At the r2SCAN+rVV10 level, a-Ti0.51W0.22Si0.15Nb0.12O2.28 (remark: a learned potential made the glass) shows a mass density of 4.46 g cm⁻³.

According to HSE06, ZnCdSe2 (space group Cmmm) has a ρ of 5.099 g cm⁻³, an average nearest-neighbor distance of 2.515 Å, an a-axis lattice constant of 9.948 Å, a length of lattice vector b of 10.51 Å, a unit-cell edge length c of 4.185 Å and an average distance between Cd and its 4 nearest neighbours of 2.653 Å.

At the r2SCAN+rVV10 level, Ba3Pd2As3 (space group Cmcm) shows a ρ of 6.52 g cm⁻³, an energy relative to competing phases of 28 meV per atom, an E_coh of 4.20 eV per atom and a DOS at E_F of 0.27 per eV per atom.

At the r2SCAN+U level, Mg3Co2O6 (space group C2/m) shows a ρ of 4.73 g cm⁻³.